Compound  Symmetry  System  Theory  Thermopower S with 1e+18 carriers/cm³ at 600 K [μV K⁻¹]  Thermopower S with 1e+19 carriers/cm³ at 600 K [μV K⁻¹]  Thermopower S with 1e+20 carriers/cm³ at 600 K [μV K⁻¹]  Thermopower S with 1e+21 carriers/cm³ at 600 K [μV K⁻¹]
NaTmS2  R-3m  holes  HSE06  685  487  295  134
orthorhombic mercury cadmium sulfide HgCd2S3  Cmc21  holes  HSE06 + spin-orbit coupling  663  466  273  110